NH4NaPO3F·H2O (space group Pc) by r²SCAN+rVV10 -> phonon contribution to the Helmholtz free energy (T = 50 K) 185 meV/atom, phonon contribution to the Helmholtz free energy (T = 100 K) 184 meV/atom, phonon contribution to the Helmholtz free energy (T = 200 K) 177 meV/atom, phonon contribution to the Helmholtz free energy (T = 298 K) 165 meV/atom, phonon contribution to the Helmholtz free energy (T = 600 K) 103 meV/atom, phonon contribution to the Helmholtz free energy (T = 1000 K) -21 meV/atom
anatase TiO$_{2}$ (space group I4$_{1}$/amd), -1% biaxial strain in the (001) plane by DFT-PBEsol -> low-frequency dielectric constant 41.4 [measured: unstrained TiO2 (anatase, I41/amd): static permittivity = 31 (average over directions)]
RbH2I (space group Pmmn) by r²SCAN+D3(BJ) (remark: doubtful: it relaxed to a cell whose proportions differ from the given one's by over 8%) -> calculated lowest direct bandgap 5.026 eV
GdMnAl4 (space group Pmma) by DFT (r2SCAN) -> theoretical density 4.97 g/cm3, energy relative to the most stable decomposition products 58 meV/atom, cohesion energy 3.97 eV/atom, DOS at E$_{F}$ 0.34 per eV per atom
Ti3O3N2 (space group Cmc21) by r²SCAN shifted to the HSE06 gap -> RI at 589 nm (along a) 2.68, n (E ∥ b, λ = 589 nm) 2.91, refractive index n$_{c}$ at 589 nm 2.81
Zn$_{3}$HgSe$_{3}$Te (space group P3m1) by DFT-PBEsol -> mean atomic volume 25.2 Å³ per atom
Sr6Hf6HO17 (space group I422) by BEEF-vdW (remark: doubtful: the moment doesn't fit the electron count, so bands are partly filled on this k-mesh) -> calculated max. energy gap near E$_{F}$ 4.081 eV, calculated energy of the lowest unoccupied state relative to the highest occupied state 0.000 eV
KH$_{4}$F$_{5}$ (space group I4$_{1}$/a), holes by r²SCAN + SOC (remark: The holes are so heavy that they may hop rather than move in bands, which the calculation assumes) -> Seebeck coefficient at 600 K and a carrier concentration of 1e+18 cm⁻³ 935 μV/K, Seebeck coefficient at 600 K and a carrier concentration of 1e+19 cm⁻³ 737 μV/K, Seebeck coefficient at 600 K and a carrier concentration of 1e+20 cm⁻³ 538 μV/K, Seebeck coefficient at 600 K and a carrier concentration of 1e+21 cm⁻³ 340 μV/K
Rb2Cu2CrS4 (space group P42/mcm) by r²SCAN + SOC -> copper orbital moment m$_{orb}$ for S ∥ c 0.005 μ_B, chromium orbital moment m$_{orb}$ for S ∥ c -0.037 μ_B, orbital magnetic moment of copper with spins along the a axis 0.003 μ_B, orbital magnetic moment of chromium with spins along the a axis -0.024 μ_B
Lu$_{2}$BaSi$_{3}$O$_{10}$ (space group P2$_{1}$/m) by DFT (r2SCAN) -> electron effective mass m* 0.46 m_0
atokite (SnPd$_{3}$), +2% biaxial strain in the (110) plane by DFT-PBEsol (remark: without LO-TO splitting) -> maximum zone-center phonon frequency (no LO-TO splitting) 207 1/cm
rutile SnO$_{2}$, defect pair of Al at the Sn position and Zn at the Sn position (AlSn–ZnSn) by DFT (r2SCAN) (remark: the host may rearrange around Al_Sn–Zn_Sn(0)) -> pairing energy (positive if bound) for Al$_{\mathrm{Sn}}^{0}$ + Zn$_{\mathrm{Sn}}^{0}$ -> (Al$_{\mathrm{Sn}}$–Zn$_{\mathrm{Sn}}$)$^{0}$ 0.37 eV
ZnAg$_{2}$Sc$_{3}$ (space group P4/mmm), on the lattice of Sc3Cu2Zn by DFT (LDA) -> density of states within about 0.2 eV of the Fermi energy 0.809 states/eV per atom
In$_{2}$ScY$_{2}$ (space group P4/mbm) by DFT (r2SCAN) -> bulk resistivity times mean free path along the axis where the product is largest 53.0 ×10⁻¹⁶ Ω m²
tetragonal CdSnP$_{2}$(100) with an orthorhombic BaTiO$_{3}$(100) overlayer by r²SCAN+rVV10 -> work of separation 0.485 J/m^2, minimum distance across the interface d$_{min}$ 1.66 Å, interface dipole -0.596 eV
Ba2SrMgO (space group P4/mmm) by r²SCAN+rVV10 -> Ba 5d partial density of states at the Fermi level per eV per Ba atom 0.68, Sr 4d partial density of states at the Fermi level per eV per Sr atom 0.33, O 2p partial density of states at the Fermi level per eV per O atom 0.016